compound & space group & theory & result & experimental value \\
\hline
LiMg$_2$Ta$_3$O$_{10}$ & Amm2, #38 & HSE & calculated lowest direct bandgap 4.92 eV; D$_{calc}$ 6.45 g/cm³; decomposition energy ΔE$_d$ (compound minus competing phases) 14 meV atom⁻¹ & - \\
Cs2AgAsCl6 & P4mm & HSE & calculated lowest direct bandgap 1.19 eV & - \\
tetragonal BaMoO$_4$ & - & HSE & calculated lowest direct bandgap 5.73 eV; D$_{calc}$ 4.88 g/cm³; decomposition energy ΔE$_d$ (compound minus competing phases) -145 meV atom⁻¹ & optical gap = 4.3 eV (scheelite, powder, solid-state synthesis at 900 C, crystallite size 154 nm, UV-Vis absorption), density = 4.975 g/cm³ (298 K) \\
NiMnF6 & P-31c & r2SCAN+U & calculated lowest direct bandgap 2.92 eV & - \\
ZnSiSb2 & I-42d & HSE & calculated lowest direct bandgap 1.29 eV; D$_{calc}$ 5.07 g/cm³; decomposition energy ΔE$_d$ (compound minus competing phases) 44 meV atom⁻¹ & - \\
H$_3$SBr & R3m, #160 & HSE & calculated lowest direct bandgap 5.57 eV & - \\
LiGeReO$_6$ & P312, #149 & HSE & calculated lowest direct bandgap 2.86 eV & - \\
Na$_2$HgGeTe$_4$ & I-42m, #121 & HSEsol & calculated lowest direct bandgap 0.50 eV; calculated energy gap including spin-orbit interaction 0.36 eV; D$_{calc}$ 5.93 g/cm³; decomposition energy ΔE$_d$ (compound minus competing phases) 26 meV atom⁻¹ & - \\
Cr2NbN3 & P-6m2 & HSE & calculated lowest direct bandgap 0.39 eV & - \\
IrSeI & F-43m, #216 & HSE & calculated lowest direct bandgap 2.03 eV & - \\
RbAgFeF$_6$ & P4/nmm, #129 & r2SCAN+U & calculated lowest direct bandgap 0.61 eV & - \\
CsI$_2$Br & Pmn2$_1$, #31 & HSE & calculated lowest direct bandgap 3.18 eV; D$_{calc}$ 3.39 g/cm³; decomposition energy ΔE$_d$ (compound minus competing phases) 11 meV atom⁻¹ & - \\
MgI$_2$·2H$_2$O & C2/m, #12 & HSE & calculated lowest direct bandgap 4.94 eV & - \\
double perovskite NaBa$_2$ReO$_6$ & - & r²SCAN & calculated lowest direct bandgap 2.40 eV & - \\
Li$_2$CoAlO$_4$ & R-3m, #166 & r²SCAN & calculated lowest direct bandgap 2.17 eV & - \\
Na$_5$As$_2$H & I4$_1$md, #109 & HSE & calculated lowest direct bandgap 1.12 eV & - \\